First-principles data

Mn2IrNi3Ga2 (P-4m2); DFT (r2SCAN); volume of the conventional unit cell: 100.6 Å³; number of formula units Z: 1
Pb₆Sn (R3̄m, No. 166); r²SCAN+rVV10; volume of the conventional unit cell (hexagonal axes): 630.2 Å³; number of formula units Z: 3